Computed values

r2SCAN predicts that lanthanum silver gallium sulfide (La₂AgGaS₅) (space group Cmc2₁) has an electron Fröhlich coupling constant of 1.61, an electron polaron binding energy of 51 meV, an electron effective mass including polaronic renormalisation of 0.87 m₀ and an averaged LO-phonon energy E_LO of 31 meV.